{"formula": "Sc₂S₃ (scandium(III) sulfide)", "sg": "P1̄", "case": "v_S defect, Wyck. 2i, x/a = 0.35, y/b = 0.22, z/c = 0.38", "xc": "r²SCAN with HSE06 band edges", "remark": "further charges may be stable", "transition level above valence band (+2/+1) [eV]": 2.07, "transition level below conduction band (+2/+1) [eV]": 0.16, "transition level above valence band (+1/0) [eV]": 2.19, "transition level below conduction band (+1/0) [eV]": 0.04}
{"formula": "BaMn2O4", "sg": "P21/m", "case": "at 300 K", "xc": "r²SCAN+U", "median speed (heat carriers along the worst direction) [km/s]": 2.3, "median lifetime (heat carriers along the worst direction) [ps]": 12}